| formula | symmetry | case | functional | result |
|---|---|---|---|---|
| AgMnCr₄S₈ | F-43m | absolute temperature 600 K | DFT (r2SCAN) | cubic forces at classical thermal displacements percent of harmonic 25; four phonon percent of heat carrying phonons scattering 12; tunnelling percent of conductivity 6 |
| Cr₂CuAs₂ | P-6m2 | - | r²SCAN+rVV10 | volume 16.4 Å³/atom |
| SrPdSb₂ | Cmcm | - | r²SCAN+rVV10 | nearest neighbours (Pd–Sb) 2.63 Å; nearest neighbours (Sr–Sb) 3.46 Å |
| rippite (KNbSi₂O₇) | - | - | r²SCAN shifted to the HSE06 gap | refractive index at long wavelengths 1.72; electronic permittivity 2.95; refractive index at 589 nm 1.74; birefringence at long wavelengths 0.053; birefringence at 589 nm 0.056; Abbe number 37 |